Ag5BiS6 (C2/m) was studied in DFT (r2SCAN), where its plasma frequency equals 3.09 eV, its rms Fermi velocity equals 4.20 ×10⁵ m/s, its resistivity times mean free path equals 23.1 ×10⁻¹⁶ Ω m², its lowest plasma frequency equals 1.45 eV, its highest plasma frequency equals 3.72 eV and its resistivity times mean free path along best axis equals 16.7 ×10⁻¹⁶ Ω m².

Within DFT (r2SCAN), Pd3B (Imm2) is found to have a plasma frequency of 5.29 eV, a rms Fermi velocity of 6.95 ×10⁵ m/s, a resistivity times mean free path of 12.7 ×10⁻¹⁶ Ω m², a lowest plasma frequency of 4.70 eV, a highest plasma frequency of 5.70 eV and a resistivity times mean free path along best axis of 11.1 ×10⁻¹⁶ Ω m².